Computed values

Lu17Al6WO36 in P1 | r2SCAN | mean atomic volume: 12.3 A^3/atom
Bi1 Mn2 O12 Sr3 Ti2 in No. 12 | r²SCAN+U shifted to the HSE06 gap | lowest photon energy with direct absorption coefficient α_dir ≥ 10 μm⁻¹: 1.94 eV
Fr2AgCmF6 in No. 225 | r²SCAN shifted to the HSE06 gap | lowest photon energy with direct absorption coefficient α_dir ≥ 10 μm⁻¹: 6.54 eV | 589 nm absorption coefficient due to k-conserving transitions: 0.00 per μm | maximum theoretical PV efficiency for a 0.5-micrometer-thick absorber (direct absorption only): 0.0 %
Ca2 Ga1 Ge1 N1 in No. 11 | HSE06 | computed band gap: 0.00 eV
Al3 As3 In2 P2 in No. 44 | r2SCAN | minimum optical phonon frequency ω_min at the Γ point (imaginary modes negative): 56.37 1/cm | direction-averaged optical dielectric constant: 8.899 | static refractive index n(0) averaged over directions: 2.983
thiospinel FeSc2S4 | r2SCAN | convex hull distance ΔE_hull: 31 meV per atom | E_coh: 5.20 eV per atom | volumetric mass density: 3.15 g cm⁻³
Ac1 F8 Li2 Pu1 in No. 82 | r2SCAN | computed direct gap E_g^dir: 1.01 eV
defect chalcopyrite mercury thiogallate | r2SCAN (remark: signs depend on the cell's orientation) | piezoelectric tensor component e14: 0.30 C m⁻² | piezoelectric tensor component e15: -0.21 C m⁻² | piezoelectric tensor component e31: -0.13 C m⁻² | piezoelectric tensor component e36: 0.25 C m⁻²
Cd1 S2 Te1 Zn2(11-20) surface in No. 156, 8.1 Å film | HSE06 | surface ionization potential (IP): 6.04 eV
Hf2ZrNi2Pd2Sb4 in Pm | r2SCAN | product of resistivity and electron mean free path along the least favourable axis: 140 ×10⁻¹⁶ Ω m²
Al1 O1 Zr6 in No. 148 | r2SCAN | Al NQCC (absolute value): 3.28 MHz | Al NQR frequency ν_NQR (highest line): 0.985 MHz | oxygen electric field gradient (V_zz): 0.81 ×10²¹ V/m² | η_Q(O): 0.00 | O NQCC (absolute value): 0.499 MHz | O NQR frequency ν_NQR (highest line): 0.150 MHz
potassium thioantimonite(100) surface in No. 198 | band alignment in G0W0 (on r²SCAN's bands) (remark: about 0.7 eV less on a face of like energy) | G₀W₀ band-edge margin for HER at pH 7: 3.04 eV
Ba2 Mg6 N6 Sr1 in No. 162 | PET-OMat-S+D3(BJ) (machine-learned potential) | lattice thermal conductivity (κ_xx + κ_yy + κ_zz)/3 at 300 K: 4.642 W/m·K | basal-plane (⊥ c) lattice thermal conductivity at T = 300 K: 5.419 W/m·K | κ_ph ∥ c at 300 K: 3.089 W/m·K | average lattice thermal conductivity of the isotopically pure crystal at 300 K: 4.699 W/m·K
Rb2MgZr2Te6 in C2/m | r²SCAN+rVV10 | mean atoms-in-molecules (AIM) basin volume for Rb: 30.2 Å3 | mean atoms-in-molecules (AIM) basin volume for Mg: 6.8 Å3 | mean atoms-in-molecules (AIM) basin volume for Zr: 15.2 Å3 | mean atoms-in-molecules (AIM) basin volume for Te: 47.1 Å3
trigonal SrMg2Bi2 (0001) on a cubic GaAs (111)B substrate | r²SCAN+rVV10 with HSE06 band edges | ΔE_c (SrMg2Bi2 relative to GaAs): -0.604 eV
MgHfRhGa in F-43m | N12-SX | mean atomic volume: 16.7 A^3/atom
Fe3 Ni4 Zn1 in No. 47 | r2SCAN | ħω_p (intraband, unscreened): 5.69 eV | smallest principal Drude plasma energy ħω_p: 5.11 eV | lowest bulk plasmon energy: 11.77 eV | LSPR quality factor −ε′/ε″ (λ = 633 nm): 0.25 | solar absorptance of an opaque sample: 34 % | luminous transmittance of a 10 nm thick film: 20 %
B1 Ba1 F5 in No. 31 | r2SCAN | computed minimum direct energy gap: 8.764 eV
O17 V9 in No. 2 | r²SCAN+U | magnetic moment: 0.42 Bohr magnetons per atom
Mg1 Te2 Zn1 in No. 122, Li_Zn, in the growth that favours it most | r²SCAN+rVV10 with HSE06 band edges (remark: further charges may be stable) | defect formation energy ΔH_D,q (q = 0, E_F = E_V): 1.11 eV | defect formation energy ΔH_D,q (q = -1, E_F = E_V): 1.35 eV
Ba2CaLaS4 in P2/m | r²SCAN+rVV10 | incompressibility: 60 GPa
L10 MnPd in P4/mmm, (100) surface, ending in half a plane of Mn over Pd | r2SCAN | Δz of surface Mn (positive away from the slab center): -0.10 Å
Ga2 Yb1 in No. 194, electrons as charge carriers | r²SCAN + spin-orbit coupling (remark: The undoped crystal's own electrons and holes change the coefficient by 10 μV/K or more up to 10²¹ per cm³ at 300 K, up to 10²¹ at 600 K and up to 10²¹ at 900 K, and the second set's often at heavier doping and lower temperature too. Those values hang on the overlap, and on giving electrons and holes the same relaxation time. r2SCAN can close a real gap) | thermoelectric power (TEP) at 300 K with doping of 1e+18 per cubic centimetre: -59 uV/K | thermoelectric power (TEP) at 300 K with doping of 1e+19 per cubic centimetre: -59 uV/K | thermoelectric power (TEP) at 300 K with doping of 1e+20 per cubic centimetre: -58 uV/K | thermoelectric power (TEP) at 300 K with doping of 1e+21 per cubic centimetre: -48 uV/K
Cu1 Sc1 Te2 in No. 115 | r²SCAN+D3(BJ) | minimum optical phonon frequency ω_min at the Γ point (imaginary modes negative): 78.54 1/cm